{"formula": "pyrite-type SiP2", "case": "dilute solid solution of ruthenium", "xc": "DFT-r2SCAN", "remark": "it replaces Si", "ΔH_sol at saturation [eV]": 0.61, "volume change of the host lattice [Å³ per solute atom]": -0.5}
{"formula": "3R-TaSe2", "case": "under an applied pressure of 2 GPa", "xc": "HSE06+D3(BJ)", "minimum optical phonon frequency ω_min at the Γ point (imaginary modes negative) [cm-1]": 154.9}
{"formula": "(100)-oriented Y2RhB10 surface", "sg": "Pbam, no. 55", "case": "outermost layer B, subsurface B and Y", "xc": "DFT-r2SCAN", "E_vac − EF [eV]": 4.2}
{"formula": "Rb2AlBS4", "sg": "Fddd", "xc": "r²SCAN+rVV10", "average Bader volume of Rb [Å3]": 29.1, "average Bader volume of Al [Å3]": 4.9, "average Bader volume of B [Å3]": 4.2, "average Bader volume of S [Å3]": 34.5}
{"formula": "Cu2InGeTe4", "sg": "I-42m", "xc": "r²SCAN+rVV10", "distance between the nearest copper and tellurium atoms [Å]": 2.56, "distance between the nearest germanium and tellurium atoms [Å]": 2.76, "distance between the nearest indium and tellurium atoms [Å]": 2.81}
{"formula": "Th2S3", "sg": "Pnma", "measured": "formation enthalpy -262 kcal/mol (298 K)", "xc": "optB86b-vdW", "formation energy [eV atom⁻¹]": -2.1}
{"formula": "KNa3SiCN4", "sg": "Cm", "xc": "DFT-HSE06", "remark": "doubtful", "hole effective mass (harmonic mean over directions) [m_e]": 3.097}
{"formula": "Fe3NiPt12", "sg": "P4/mmm, no. 123", "xc": "DFT-r2SCAN", "unsigned on-site spin magnetic moment (Fe, w/ SOC) [Bohr magnetons]": 3.55, "unsigned on-site spin magnetic moment (Ni, w/ SOC) [Bohr magnetons]": 0.91, "net spin magnetisation including spin-orbit coupling [μB per formula unit]": 15.58}
{"formula": "LiCuCO3", "sg": "P21/c, no. 14", "case": "vacant Li site, in the growth environment that most promotes this defect", "xc": "r²SCAN with HSE06 band edges", "remark": "further charges may be stable", "defect formation energy at mid-gap [eV]": -0.77}
{"formula": "Pb2S5", "sg": "P1, no. 1", "xc": "r²SCAN+rVV10", "computed bandgap [eV]": 0.8}
{"formula": "NaTlP2O7", "sg": "P-1, no. 2", "xc": "DFT-r2SCAN", "energy above the convex hull [meV/atom]": 0.0, "cohesive energy [eV atom⁻¹]": 4.79, "density ρ [g/cm3]": 4.82, "formation energy per atom including spin-orbit coupling [eV atom⁻¹]": -2.067}
{"formula": "tetragonal ZnSnAs2 (110)/tetragonal InGaP2 (112) [zincblende (110)] stack, lattice match 3", "xc": "r²SCAN+rVV10", "remark": "not checked against measurements", "valence band offset (ZnSnAs2 relative to InGaP2) [eV]": 0.44, "conduction band offset (ZnSnAs2 relative to InGaP2) [eV]": -0.66}
{"formula": "GeMo4S8", "sg": "F-43m, no. 216", "xc": "r²SCAN+rVV10", "shear modulus [GPa]": 60, "tensile modulus [GPa]": 149}
{"formula": "Rh3Ir/amorphous ZrO2 interface", "xc": "r²SCAN with HSE06 band edges", "remark": "a learned potential made the glass; doubtful", "p-SBH [eV]": 3.109}
{"formula": "(14-50)-oriented MoTe surface", "sg": "P63/m, no. 176", "xc": "DFT (LDA)", "specific surface energy [J/m2]": 0.1}
{"formula": "Sr2ScInS5", "sg": "Cmc21, no. 36", "xc": "DFT-r2SCAN", "average Bader charge of Sr [e]": 1.56, "average Bader charge of Sc [e]": 1.88, "average Bader charge of In [e]": 1.32, "average Bader charge of S [e]": -1.26}